| Compound | Symmetry | System | Method | Result | experiment |
|---|---|---|---|---|---|
| Cu5Rh | P4/mmm | - | PBEsol+DMFT | Sommerfeld coefficient 10.584 mJ/(mol K²) | - |
| In2SbAs | I-42d | - | r²SCAN+rVV10 | entropy of lattice vibrations at 50 K 29.6 J/(mol K); entropy of lattice vibrations at 100 K 69.2 J/(mol K); entropy of lattice vibrations at 200 K 127.2 J/(mol K); entropy of lattice vibrations at 298 K 164.4 J/(mol K); entropy of lattice vibrations at 600 K 232.8 J/(mol K); entropy of lattice vibrations at 1000 K 283.2 J/(mol K) | - |
| CuO | P42/mmc | - | PET-OMAD-S (machine-learned potential) | lowest q = 0 optical phonon frequency ν_opt (minus sign if imaginary) 162.6 cm⁻¹; coefficient of linear expansion at 300 K averaged over the three principal axes 5.773 ×10⁻⁶ K⁻¹; mode-averaged Grüneisen parameter at T = 300 K 0.753; C_p at 300 K 41.22 J/(mol K); entropy at 298.15 K 46.90 J/(mol K) | CuO (C2/c): linear thermal expansion coefficient = 9.3 10⁻⁶/K (293 to 873 K), heat capacity = 42.2 J/(mol K) (298 K, printed as molar C_V), standard entropy = 42.63 J/(mol K) |
| V3Cu | Cmmm | at 20 GPa | PBEsol+DMFT | Sommerfeld coefficient 9.544 mJ/(mol K²) | - |
| rutile VO2 | P42/mnm | - | PBEsol+DMFT | Sommerfeld coefficient 21.351 mJ/(mol K²) | - |
| Ca2BiZrO6 | R3 | - | r²SCAN | entropy of lattice vibrations at 50 K 13 J/(mol K); entropy of lattice vibrations at 100 K 52 J/(mol K); entropy of lattice vibrations at 200 K 144 J/(mol K); entropy of lattice vibrations at 298 K 220 J/(mol K); entropy of lattice vibrations at 600 K 378 J/(mol K); entropy of lattice vibrations at 1000 K 502 J/(mol K) | - |
| SnGa3 | Fm-3m | - | r²SCAN | hull distance 220 meV/atom; cohesive energy per atom 2.72 eV/atom; density of states at the Fermi level 0.45 per eV per atom; bare Sommerfeld coefficient 4.28 mJ/(mol K²); mass per unit volume 6.57 g/cm³; energy of formation including the spin-orbit interaction 0.223 eV/atom | - |
| Ga2PdPtTi2 | P-6m2 | - | PBEsol+DMFT | Sommerfeld coefficient 11.112 mJ/(mol K²) | - |
| Pr2SiO4CN2 | P-1 | - | r²SCAN | entropy of lattice vibrations at 50 K 14 J/(mol K); entropy of lattice vibrations at 100 K 50 J/(mol K); entropy of lattice vibrations at 200 K 126 J/(mol K); entropy of lattice vibrations at 298 K 189 J/(mol K); entropy of lattice vibrations at 600 K 326 J/(mol K); entropy of lattice vibrations at 1000 K 442 J/(mol K) | - |
| CaAlO4B | Ccc2 | - | r²SCAN, harmonic, at constant volume | harmonic vibrational heat capacity at 298 K calculated with r2SCAN 111.3 J/(mol K) | - |
| BaRhIn2 | Cmcm | - | r²SCAN | hull distance 0.0 meV/atom; cohesive energy per atom 3.66 eV/atom; density of states at the Fermi level 0.45 per eV per atom; bare Sommerfeld coefficient 4.24 mJ/(mol K²); mass per unit volume 7.45 g/cm³ | - |
| ZnTeO4 | P2/c | - | r²SCAN | Cv (T = 50 K) 15.6 J/(mol K); Cv (T = 100 K) 43.8 J/(mol K); Cv (T = 200 K) 86.4 J/(mol K); Cv (T = 298 K) 111.0 J/(mol K); Cv (T = 600 K) 137.4 J/(mol K); Cv (T = 1000 K) 145.2 J/(mol K) | - |
| W3Mo3B4 | Amm2 | - | r²SCAN | hull distance 51 meV/atom; cohesive energy per atom 6.90 eV/atom; density of states at the Fermi level 0.45 per eV per atom; bare Sommerfeld coefficient 10.5 mJ/(mol K²); mass per unit volume 12.82 g/cm³; energy of formation including the spin-orbit interaction -0.335 eV/atom | - |
| Cu4AgNi (10-10) | P-3m1 | 9.0 Å film | PBEsol+DMFT | Sommerfeld coefficient 13.692 mJ/(mol K²) | - |
| Sr2Lu2O5 | Pbam | - | PET-MAD, harmonic, at constant volume, on a structure that the potential relaxed and DFT didn't | harmonic heat capacity at 298 K by a learned potential 191.7 J/(mol K) | - |
| InSn2 | I4/mmm | - | r²SCAN | hull distance 160 meV/atom; cohesive energy per atom 2.81 eV/atom; density of states at the Fermi level 0.46 per eV per atom; bare Sommerfeld coefficient 3.27 mJ/(mol K²); mass per unit volume 7.21 g/cm³; energy of formation including the spin-orbit interaction 0.164 eV/atom | - |
| Pd15AgSn4 | P4/mmm | - | PBEsol+DMFT | Sommerfeld coefficient 16.62 mJ/(mol K²) | - |
| Al5PdCo4 | P4/mmm | - | PBEsol+DMFT | Sommerfeld coefficient 9.17 mJ/(mol K²) | - |
| Mg4Nb2O9 | P-3c1 | - | r²SCAN | Cv (T = 50 K) 21 J/(mol K); Cv (T = 100 K) 86 J/(mol K); Cv (T = 200 K) 210 J/(mol K); Cv (T = 298 K) 276 J/(mol K); Cv (T = 600 K) 344 J/(mol K); Cv (T = 1000 K) 363 J/(mol K) | - |
| La3Y3MgS8 | R-3m | - | r²SCAN | hull distance 26 meV/atom; cohesive energy per atom 5.60 eV/atom; density of states at the Fermi level 0.27 per eV per atom; bare Sommerfeld coefficient 9.6 mJ/(mol K²); mass per unit volume 4.41 g/cm³ | - |
| HgIrP2O8 | C2/m | - | r²SCAN | hull distance 28 meV/atom; cohesive energy per atom 4.72 eV/atom; density of states at the Fermi level 0.20 per eV per atom; bare Sommerfeld coefficient 5.6 mJ/(mol K²); mass per unit volume 6.19 g/cm³; energy of formation including the spin-orbit interaction -1.647 eV/atom | - |
| tetragonal ZrOS | P4/nmm | - | PBEsol | lowest q = 0 optical phonon frequency ν_opt (minus sign if imaginary) 169.3 cm⁻¹; coefficient of linear expansion at 300 K averaged over the three principal axes 7.761 ×10⁻⁶ K⁻¹; linear thermal expansion coefficient perpendicular to the c axis at 300 K 8.354 ×10⁻⁶ K⁻¹; linear expansion coefficient α_∥c at 300 K 6.575 ×10⁻⁶ K⁻¹; mode-averaged Grüneisen parameter at T = 300 K 1.697; C_p at 300 K 61.71 J/(mol K) | - |
| MnAc2LiO6 | Fm-3m | - | r²SCAN+U | hull distance 48 meV/atom; density of states at the Fermi level 0.62 per eV per atom; bare Sommerfeld coefficient 14.6 mJ/(mol K²); mass per unit volume 8.53 g/cm³; energy of formation including the spin-orbit interaction -2.856 eV/atom | - |
| Ce2SbBr2 | P-3m1 | - | r²SCAN+rVV10 | hull distance 6 meV/atom; cohesive energy per atom 4.63 eV/atom; density of states at the Fermi level 0.73 per eV per atom; bare Sommerfeld coefficient 8.65 mJ/(mol K²); mass per unit volume 5.48 g/cm³; energy of formation including the spin-orbit interaction -1.680 eV/atom | - |